r2SCAN run on CaSnTeO6 in P-31c finished: elastic constant C11 = 254 GPa, elastic constant C12 = 118 GPa, elastic constant C13 = 56.7 GPa, elastic constant C33 = 110 GPa, elastic constant C44 = 47.4 GPa, elastic constant C15 = 11.1 GPa